Calculations on Al1 La2 Mg1 in #225 with r2SCAN yield an elastic constant (C11) of 58.7 GPa, an elastic constant (C12) of 33.4 GPa and an elastic constant (C44) of 42.1 GPa. Calculations on Ge1 O4 Sn1 in #109 with r2SCAN yield an elastic constant (C11) of 434 GPa, an elastic constant (C12) of 6.0 GPa, an elastic constant (C13) of 160 GPa, an elastic constant (C33) of 514 GPa, an elastic constant (C44) of 116 GPa and an elastic constant (C66) of 39.0 GPa.